Simulation summary

r2SCAN+rVV10 gives PaIBr$_{6}$ (C2/m) an energy above the ground-state hull of 38 meV per atom, a cohesion energy of 3.30 eV per atom, a density of 4.39 g cm⁻³ and a ΔH$_{f}$ (incl. SOC) of -1.164 eV per atom.

r2SCAN+rVV10 predicts that RbPaAs2 (R-3m) has an energy above the ground-state hull of 0.0 meV per atom, a cohesion energy of 4.43 eV per atom, a density of 6.24 g cm⁻³ and a ΔH$_{f}$ (incl. SOC) of -1.000 eV per atom.

r2SCAN+rVV10 gives RbTl4Cl5 (Immm) an energy above the ground-state hull of 32 meV per atom, a cohesion energy of 3.08 eV per atom, a density of 5.48 g cm⁻³ and a ΔH$_{f}$ (incl. SOC) of -1.325 eV per atom.

r2SCAN+rVV10 predicts that Na3GdI2Br4 (C2) has an energy above the ground-state hull of 20 meV per atom, a cohesion energy of 3.43 eV per atom, a density of 4.02 g cm⁻³ and a ΔH$_{f}$ (incl. SOC) of -1.768 eV per atom.

DFT (r2SCAN) gives RuSbAs (Pmn21) an energy above the ground-state hull of 23 meV per atom, a cohesion energy of 4.25 eV per atom, a density of 8.61 g cm⁻³ and a ΔH$_{f}$ (incl. SOC) of -0.344 eV per atom. As measured, RuSbAs (loellingite, Pnnm) has a density of 8.45 g/cm³ (298 K).

r2SCAN+U gives NbFeSr$_{2}$O$_{6}$ (P2$_{1}$/c) an energy above the ground-state hull of 0.0 meV per atom and a density of 5.57 g cm⁻³.

r2SCAN+rVV10 predicts that C9H16N2O6 (Cc) has an energy above the ground-state hull of 141 meV per atom, a cohesion energy of 4.56 eV per atom and a density of 1.53 g cm⁻³.

r2SCAN+rVV10 gives GaLaBr$_{4}$ (C2/m) an energy above the ground-state hull of 144 meV per atom, a cohesion energy of 3.80 eV per atom and a density of 4.14 g cm⁻³.

DFT (r2SCAN) predicts that CsCa(CO3)F (P-62m) has an energy above the ground-state hull of 0.0 meV per atom, a cohesion energy of 5.44 eV per atom and a density of 3.70 g cm⁻³.

DFT (r2SCAN) gives ordered Cs$_{0.5}$Li$_{0.5}$ClF$_{4}$ (C2/m) an energy above the ground-state hull of 44 meV per atom, a cohesion energy of 2.48 eV per atom and a density of 3.06 g cm⁻³.

r2SCAN+rVV10 gives AuK$_{6}$Br$_{5}$ (C2/m) an energy above the ground-state hull of 25 meV per atom, a cohesion energy of 3.07 eV per atom, a density of 3.28 g cm⁻³ and a ΔH$_{f}$ (incl. SOC) of -1.655 eV per atom.

DFT (r2SCAN) gives half-Heusler TiPdSn (F-43m) an energy above the ground-state hull of 0.0 meV per atom, a cohesion energy of 4.65 eV per atom, a density of 7.72 g cm⁻³ and a ΔH$_{f}$ (incl. SOC) of -0.634 eV per atom.